Computed values

r2SCAN+rVV10 predicts that C$_{6}$HOF$_{5}$ [P2$_{1}$/c, monoclinic] has an energy above hull (E$_{hull}$) of 333 meV atom⁻¹, a cohesive energy of 5.17 eV/atom and a theoretical density of 2.18 g/cm^3.

r2SCAN+U gives ZrFe$_{2}$F$_{8}$ [C2/m, monoclinic] an energy above hull (E$_{hull}$) of 70 meV atom⁻¹ and a theoretical density of 4.01 g/cm^3.

r2SCAN+U+rVV10 predicts that VHgCsCl$_{6}$ [C2, monoclinic] has an energy above hull (E$_{hull}$) of 60 meV atom⁻¹, a theoretical density of 3.44 g/cm^3 and a formation energy E$_{f}$ calculated with spin–orbit coupling (SOC) of -1.417 eV/atom.

r2SCAN+rVV10 gives ScGdS$_{2}$I$_{2}$ [Pmm2, orthorhombic] an energy above hull (E$_{hull}$) of 36 meV atom⁻¹, a cohesive energy of 4.86 eV/atom, a theoretical density of 4.46 g/cm^3 and a formation energy E$_{f}$ calculated with spin–orbit coupling (SOC) of -1.922 eV/atom.

r²SCAN predicts that Sr$_{3}$SeO$_{6}$ [Cc, monoclinic] has an energy above hull (E$_{hull}$) of 0.0 meV atom⁻¹, a cohesive energy of 4.81 eV/atom and a theoretical density of 5.40 g/cm^3.

r2SCAN+U predicts that Mn5(HAsO4)2(AsO4)2·10H2O [P-1] has an energy above hull (E$_{hull}$) of 1 meV atom⁻¹ and a theoretical density of 3.02 g/cm^3. Experimentally, it has a density of 3 g/cm³ (geigerite, calculated from X-ray cell).

r2SCAN+rVV10 predicts that NH$_{4}$NaPO$_{3}$F·H$_{2}$O [Pc, monoclinic] has an energy above hull (E$_{hull}$) of 18 meV atom⁻¹, a cohesive energy of 4.07 eV/atom and a theoretical density of 2.02 g/cm^3.

r²SCAN gives TlCmW2O8 [C2/c] an energy above hull (E$_{hull}$) of 0.0 meV atom⁻¹, a cohesive energy of 6.24 eV/atom, a theoretical density of 9.45 g/cm^3, a total magnetic moment of 0.00 μB per formula unit and a formation energy E$_{f}$ calculated with spin–orbit coupling (SOC) of -2.498 eV/atom.

r²SCAN predicts that SnLa$_{2}$CaO$_{6}$ [R$\bar{3}$, rhombohedral] has an energy above hull (E$_{hull}$) of 32 meV atom⁻¹, a cohesive energy of 6.11 eV/atom, a theoretical density of 6.11 g/cm^3 and a formation energy E$_{f}$ calculated with spin–orbit coupling (SOC) of -3.087 eV/atom.

r²SCAN gives sodium cyanate [R3m, rhombohedral] an energy above hull (E$_{hull}$) of 79 meV atom⁻¹, a cohesive energy of 5.12 eV/atom and a theoretical density of 1.94 g/cm^3. Measurements on NaOCN (R3m) find a density of 1.937 g/cm³ (F5_1 type).

r²SCAN predicts that Sr2HTeF [I-4m2] has an energy above hull (E$_{hull}$) of 14 meV atom⁻¹, a cohesive energy of 4.09 eV/atom, a theoretical density of 4.72 g/cm^3 and a formation energy E$_{f}$ calculated with spin–orbit coupling (SOC) of -2.269 eV/atom.

r2SCAN+rVV10 gives Ca2PbSnCl8 [P2/m] an energy above hull (E$_{hull}$) of 50 meV atom⁻¹, a cohesive energy of 3.82 eV/atom, a theoretical density of 3.28 g/cm^3 and a formation energy E$_{f}$ calculated with spin–orbit coupling (SOC) of -1.995 eV/atom.

r²SCAN gives Cu2ZrTeSeS [C2/m] an energy above hull (E$_{hull}$) of 44 meV atom⁻¹, a cohesive energy of 4.38 eV/atom, a theoretical density of 5.45 g/cm^3 and a formation energy E$_{f}$ calculated with spin–orbit coupling (SOC) of -0.834 eV/atom.

r²SCAN predicts that ZrAgF$_{6}$ [P$\bar{1}$, triclinic] has an energy above hull (E$_{hull}$) of 70 meV atom⁻¹, a cohesive energy of 4.69 eV/atom and a theoretical density of 4.20 g/cm^3.

r²SCAN predicts that Zn(BH4)2 [I4122] has an energy above hull (E$_{hull}$) of 6 meV atom⁻¹, a cohesive energy of 3.02 eV/atom and a theoretical density of 1.10 g/cm^3.

r2SCAN+rVV10 predicts that Cs2Li2GeS4 [P-1] has an energy above hull (E$_{hull}$) of 0.0 meV atom⁻¹, a cohesive energy of 3.64 eV/atom and a theoretical density of 3.34 g/cm^3.